DFT results

Formula	Symmetry	System	Functional	Remark	Result
cubic InP(110) on an orthorhombic Ba₃P₄(110) substrate	-	-	r2SCAN+rVV10	-	work of separation 0.701 J/m²; shortest distance across 2.56 Å; interface dipole 1.45 eV
Nb3Mo2Ru	P4/mmm	(103) surface	DFT-r2SCAN	-	surface energy 2.70 J/m2
HgGaAlS₄	#82	-	r2SCAN with spin–orbit coupling	-	valence spin splitting 0.00 meV; valence spin splitting coefficient α 0.15 eV Å; conduction spin splitting 0.00 meV; conduction spin splitting coefficient α 0.05 eV Å
CaMg₂Zn₆	#71	-	DFT-r2SCAN	-	states at the Fermi level per eV per atom of its element (Ca 3d) 0.45; states at the Fermi level per eV per atom of its element (Zn 3d) 0.004
Sr4SbTe2Cl	I4/mmm	-	DFT-PBEsol	-	elastic Debye temperature 211.8 K
neodymium dioxymonocarbonate (Nd₂O₂(CO₃))	#63	-	DFT-HSE06	4f levels left out	theoretical band gap 5.57 eV
VAu	Pmma	on the lattice of VPt	DFT-PBEsol	-	lowest optical phonon at the zone centre (negative if imaginary) 92.47 cm⁻¹
YMg2Rh	Cmcm	-	DFT-r2SCAN	-	field gradient Vzz (Rh) -6.11 ×10²¹ V/m²; field gradient's asymmetry (Rh) 0.98
CaLaSi3	Cmcm	-	DFT-r2SCAN	-	elastic constant (C44) 41.3 GPa; elastic constant (C55) 67.0 GPa; elastic constant (C66) 48.5 GPa
KLi2TiCl6	P-1	-	r2SCAN+U+rVV10	-	hole mass (along [1−10]) 3.9 m_e; hole mass (at 3° from [110]) 34 m_e
TaMoC	#129	-	DFT-r2SCAN	-	shear modulus 162 GPa; Young's modulus 409 GPa; Poisson ratio 0.27; density 12.4 g/cm³; hydrostatic bulk modulus 291 GPa; universal anisotropy index 0.20
Na₂CuH₃	#64	Na vacancy, Wyckoff position 8f (0, 0.05, 0.15), chemical potentials set by the host's decomposition products	r2SCAN with HSE06 band edges	further charges may be stable	formation energy with Fermi level in mid gap 0.56 eV
CsGdSe2	R-3m	-	DFT-r2SCAN	-	magnetic moment 1.75 μB/atom
Sr3CaHf4O12	Pm	Fe on Hf's site, site 2c at 0.49 0.25 0.97	DFT-HSE06	-	transition level above valence band (-1/-2) 3.81 eV; transition level below conduction band (-1/-2) 2.10 eV
C₁₅H₁₅N₅O₄	#2	-	r2SCAN+rVV10 shifted to the HSE06 gap	-	theoretical onset above band gap 0.04 eV; onset of direct absorption at 10 per μm 2.13 eV; direct absorption at 589 nm 0.00 per μm; efficiency of an ideal solar cell 0.5 μm thick by direct absorption 19.7 %
Cs₂AgAuTe₂	#187	[0001] axis strained uniaxially by -0.5%	PET-OMat-S+D3(BJ) (machine-learned potential)	-	lowest optical phonon at the zone centre (negative if imaginary) 32.35 cm⁻¹